First-principles data

HgPbSn3Se5 (space group Cm)
functional: r2SCAN
remark: doubtful: the cells may differ in a second way, such as a distortion that only some of them made, so their differences needn't come from the stated change
cell volume V: 548.6 Å³
number of formula units Z: 2

Mn4NbTi3 (space group C2/m)
functional: PET-OMat-S (machine-learned potential)
cell volume V: 434.4 Å³
number of formula units Z: 4
volume per atom: 13.57 Å³

Au3Pt2 (space group R-3m)
functional: PET-MAD-S 1.6 (machine-learned potential)
cell volume V (hexagonal axes, Z = 3): 248.8 Å³

Al7In8Cu16BiSe16S16 (space group P1)
functional: r²SCANh
cell volume V (Z = 1): 1387 Å³

C3Si3N8 (space group P-6)
functional: PET-OMAD-S+D3(BJ) (machine-learned potential)
cell volume V: 113.0 Å³
number of formula units Z: 1

BiAgCaSr (space group F-43m)
functional: WC
cell volume V: 462.8 Å³
number of atoms in the cell: 16

CdS (space group R3m)
functional: r2SCAN
cell volume V (hexagonal axes, Z = 9): 457.1 Å³

C4H10Cl4MoO2 (space group Cc)
functional: r²SCAN+rVV10
cell volume V (84 atoms): 1037 Å³

FeMnAgO4 (space group P2/c)
functional: r²SCAN+U
cell volume V: 185.1 Å³
number of formula units Z: 2

Hf3Zr2CN4 (space group I4/mmm)
functional: PBEsol
cell volume V: 234.7 Å³
number of atoms in the cell: 20

CdMgSi2As4 (space group I-4)
functional: r2SCAN
cell volume V (16 atoms): 378.4 Å³

orthorhombic BaI2
functional: RPBE
remark: it relaxed far from the starting structure
cell volume V (Z = 4): 594.2 Å³

CdTe
functional: SevenNet-l3i5 (machine-learned potential)
cell volume V (8 atoms): 290.9 Å³

Zn2MgTe3 (space group Imm2)
functional: r²SCAN+D3(BJ)-ATM
cell volume V: 358.1 Å³
number of atoms in the cell: 12
volume per atom: 29.84 Å³

AuFeCs2F6 (space group Fm-3m)
functional: r2SCAN
cell volume V (40 atoms): 704.0 Å³

InGe2Sb (space group I-42d)
functional: r²SCAN+rVV10
cell volume V (16 atoms): 459.8 Å³